crystal	space group	method	TDDFT absorption depth at 30.4 nm [nm]	TDDFT absorption depth at 58.4 nm [nm]	30.4 nm reflectivity calculated with time-dependent DFT [%]	58.4 nm reflectivity calculated with time-dependent DFT [%]
Sr2FeMoO6	Fm-3m	DFT (r2SCAN)	11.5	8.2	1.69	7